DFT results

## C10H13NOS [P-1]
r2SCAN+rVV10 results
elastic constant (C24): 2.7 GPa
elastic constant (C25): 3.1 GPa
elastic constant (C26): 3.6 GPa
elastic constant (C34): 4.0 GPa
elastic constant (C35): -4.4 GPa
elastic constant (C36): -1.3 GPa

## VF4 [P21/c]
r2SCAN+U+rVV10 results
bulk modulus: 29 GPa

## Ba2CdB2O6 [R-3m]
PBEsol results
volume: 13.4 Å³ per atom

## Ca3UO6 [R-3], electrons as charge carriers
HSE06+SOC results
remark: The electrons are so heavy that they may hop rather than move in bands, which the calculation assumes
Seebeck coefficient at 900 K (doping 1e+18 per cm³): -811 μV/K
Seebeck coefficient at 900 K (doping 1e+19 per cm³): -613 μV/K
Seebeck coefficient at 900 K (doping 1e+20 per cm³): -414 μV/K
Seebeck coefficient at 900 K (doping 1e+21 per cm³): -210 μV/K

## cubic perovskite SrSiO3, fluorine-on-oxygen substitution
HSE06 results
remark: further charges may be stable
transition level above valence band (+1/0): 4.70 eV
transition level below conduction band (+1/0): 0.01 eV

## Ti2Ga2N [C2/m]
r2SCAN results
volume: 13.6 Å³ per atom

## ZrIn6 [Fm-3m]
r2SCAN results
elastic constant (C11): 96.7 GPa
elastic constant (C12): 44.4 GPa
elastic constant (C44): 23.2 GPa

## Sr2Pt7AlP3 [I-4m2]
r2SCAN results
colour CIELAB (L*): 77
colour CIELAB (a*): 1
colour CIELAB (b*): 6
colour CIELAB (C*): 6

## BaLaPd2Sb2 [P-3m1]
r2SCAN results
bulk modulus: 68 GPa

## MgMnCr4Se8 [F-43m]
r2SCAN results
energy above hull: 0.0 meV/atom
cohesive energy: 3.76 eV/atom
density: 5.00 g/cm³

## Al8Si [I4/mmm]
r2SCAN results
bulk modulus: 93 GPa

## Ag3P11 [Cm], -1% biaxial strain in the (100) plane
r2SCAN results
median energy of the optical transitions: 4.188 eV
energy relative to the unstrained cell: 1.620 meV/atom
mean in-plane stress, positive in tension: -1.230 GPa